| Crystal | Space group | Functional | Remark | Result |
|---|---|---|---|---|
| PdCrO2 | C2/m | HSE03 | - | total spin moment 0.00 μB per formula unit |
| Pd5Co2Sn | I4/mmm | MS-B86bl | another spin order may be lower | net moment per formula unit 5.0 μB |
| MgO | - | r²SCANh | - | total magnetic moment 0.00 μB per formula unit |
| AcAlN2 | Cmce | r²SCAN+rVV10 | - | total spin moment 0.00 μB/formula unit |
| MgNiTe2 | P-3m1 | r2SCAN | - | magnetic moment 0.00 μB/formula unit |
| CaFeIn3Ge | Cmcm | PBE | - | net moment per formula unit 0.00 μB |
| TaSiI3Cl5 | Pm | r²SCAN+rVV10 | - | magnetic moment 0.00 μB/formula unit |
| Ge2As2Te5 | P-3m1 | r²SCAN+D4 | - | net moment 0.00 μB/formula unit |
| Ba2MnZn2As2O2 | I4/mmm | r2SCAN | the magnetic order is undecided | total spin moment 0.00 μB per formula unit |
| orthopyroxene MnGeO3 | - | SCAN | in its own antiferromagnetic order | total spin moment per formula unit 0.00 μB |
| CsTi9Sn3Bi4 | P-6m2 | r²SCAN+rVV10 | - | total magnetic moment 0.36 μB/formula unit |
| CuMn2Te4 | Fd-3m | r2SCAN | - | net moment 7.12 μB/formula unit |